DFT results

Ba2InPt2Sn3 (space group #8) | DFT (r2SCAN) | resistivity times mean free path along worst axis: 31.5 ×10⁻¹⁶ Ω m²
Ti3VMn2C (space group Fd-3m), no spin | DFT (r2SCAN) | density: 5.92 g/cm³ | cohesive energy: 4.96 eV/atom | states at Fermi level: 0.852 per eV per atom
As2BaO8V (space group #14), absolute temperature 300 K | r²SCAN+U | cubic forces at classical thermal displacements percent of harmonic: 15 | four phonon percent of heat carrying phonons scattering: 20 | tunnelling percent of conductivity: 35
melt-quenched amorphous Sb0.49Te0.32S0.19 | r²SCAN+rVV10 (remark: a learned potential made the glass) | harmonic heat capacity (500 K): 0.231 J/(g K) | harmonic heat capacity (600 K): 0.232 J/(g K)
ordered Hf0.5Ti0.5Zr2Si2 (space group #83) | PET-OMat-S (machine-learned potential) | lowest optical phonon at the zone centre (negative if imaginary): 108.7 cm⁻¹
CuF6Sc (space group #166) | DFT (r2SCAN) | largest spin moment on one atom: 1.152 μB
AuInPd6 (space group #12) | DFT (r2SCAN) | mean Bader charge (Pd): -0.12 e | mean Bader charge (Au): -0.18 e | mean Bader charge (In): 0.87 e
Zn7Al (space group I4/mmm), (100) surface, 9.7 Å film | DFT (r2SCAN) | mean distance to the nearest neighbour: 2.713 Å | distance between the film's outermost nuclei: 7.993 Å | shortest distance between two atoms: 2.697 Å
BiF5Pb (space group #1) | r²SCAN shifted to the HSE06 gap | refractive index at long wavelengths: 1.83 | electronic permittivity: 3.35 | refractive index at 589 nm: 1.86 | birefringence at long wavelengths: 0.028 | birefringence at 589 nm: 0.031 | Abbe number: 39
Al5Co6Ga (space group #65) | DFT (r2SCAN) | rms displacement at 298 K (Al, a): 0.062 Å | rms displacement at 298 K (Al, b): 0.062 Å | rms displacement at 298 K (Al, c): 0.061 Å
PdZnIn (space group Cmcm) | DFT (r2SCAN) | permittivity at 633 nm (ε1): -4.8 | permittivity at 633 nm (ε2): 17
Mg2ScO3 (space group P-3m1) | DFT (r2SCAN) (remark: the magnetic order is undecided) | largest atomic moment: 0.05 μB | magnetisation: 0.02 T | size of the spin polarisation at Fermi level: 9 % | lead of parallel spins over the best other order: 0.0 meV per magnetic atom
C14H15Br2NO (space group #2) | r²SCAN+rVV10 | electron mass (at 23° from a): 2.5 m_e | electron mass (along [1−10]): 4.2 m_e
La2P3Rh4 (space group #119) | DFT (r2SCAN) | field gradient Vzz (La): 4.46 ×10²¹ V/m² | field gradient's asymmetry (La): 0.54 | quadrupole coupling size (La): 22.2 MHz | highest NQR line (La): 4.61 MHz
Ag3F7Sn (space group #8) | DFT (r2SCAN) | bulk modulus: 60 GPa
Na2Cu(SO4)2·6H2O (space group #14) | r²SCAN+U | magnetisation: 0.039 T
Bi4GeSTe6 (space group #164) | HSE06+SOC | undoped Seebeck coefficient with scattering by density of states (600 K): -72 μV/K | undoped Seebeck coefficient with scattering by density of states (900 K): -74 μV/K
GaTe0.364Se0.636 (space group P63/mmc), random alloy | r²SCAN+rVV10 | mixing energy: 13.4 meV/atom | interaction parameter: 0.116 eV per shared site | density: 5.14 g/cm³ | volume above Vegard's law: 1.0 %
ordered Sr0.25Ca0.75SnO3 (space group #6), electrons in the conduction band | HSE06+SOC | highest power factor over relaxation time (300 K): 2.6 ×10¹⁰ W/(m K² s) | highest power factor over relaxation time (600 K): 7.2 ×10¹⁰ W/(m K² s) | highest power factor over relaxation time (900 K): 13 ×10¹⁰ W/(m K² s)
GeMnO6Ti2 (space group #146), absolute temperature 300 K | r²SCAN+U | median speed (heat carriers along the worst direction): 1.3 km/s | median lifetime (heat carriers along the worst direction): 1.0 ps
Mo2NaO8Yb (space group #82) | r²SCAN shifted to the HSE06 gap | refractive index at long wavelengths: 1.97 | electronic permittivity: 3.89 | refractive index at 589 nm: 2.00 | birefringence at long wavelengths: 0.061 | birefringence at 589 nm: 0.064 | Abbe number: 44
SSiTe (space group #12) | the Bethe-Salpeter equation for an X-ray absorption spectrum (on r²SCAN's bands) | cross-section at the first peak of the S K edge by the Bethe-Salpeter equation: 0.24 Mb
CuHgH2F8 (space group P-1) | hybrid DFT (HSE06) | sizes of the largest moments within atomic spheres (F): 0.10 μB
AsBPd6Sr2 (space group #166) | DFT (r2SCAN) | mean Bader basin volume (Sr): 18.1 Å³ | mean Bader basin volume (Pd): 20.4 Å³ | mean Bader basin volume (B): 6.5 Å³ | mean Bader basin volume (As): 20.2 Å³
AuFeTi2 (space group #123) | DFT (r2SCAN) | states at the Fermi level per eV per atom of its element (Ti 3d): 0.86 | states at the Fermi level per eV per atom of its element (Fe 3d): 0.38 | states at the Fermi level per eV per atom of its element (Au 5d): 0.15
AcHMgTl (space group #129) | DFT (r2SCAN) | interband ε2 (3 eV): 15 | interband ε2 (5 eV): 3.8
CrNaO6Pu (space group #14) | DFT (r2SCAN) | electron mass (at 3° from a): 14 m_e | electron mass (along b): 20 m_e | electron mass (at 3° from the normal to the ab plane): 29 m_e
HfTi2ZnN (space group P4/mmm) | DFT (r2SCAN) | plasma frequency: 3.13 eV | rms Fermi velocity: 3.20 ×10⁵ m/s | resistivity times mean free path: 17.6 ×10⁻¹⁶ Ω m² | lowest plasma frequency: 3.10 eV | highest plasma frequency: 3.19 eV | resistivity times mean free path along best axis: 17.5 ×10⁻¹⁶ Ω m²
FeMg2O6Te (space group #1), absolute temperature 600 K | r²SCAN+U | median free path (heat carriers): 16 nm | median speed (heat carriers): 3.5 km/s | median lifetime (heat carriers): 3.9 ps
C10H8CaCuO11 (space group #15) | r²SCAN+rVV10 | effective density of valence states at 300 K: 5.8e+20 per cm³ | distance to the next valence band of its spin: 0.00 eV | distance to the valence top of the other spin: 0.06 eV
HfO7Si2V (space group #5) | r²SCAN+U and HSE06 | elastic constant (C44): 105 GPa | elastic constant (C55): 99.6 GPa | elastic constant (C66): 70.9 GPa | elastic constant (C15): -13.5 GPa | elastic constant (C25): 37.7 GPa | elastic constant (C35): 17.3 GPa
Ag3GaLa (space group #8) | DFT (r2SCAN) | width of hyperbolic range: 0.00 eV | mean interband ε2 from 800 to 2500 nm: 49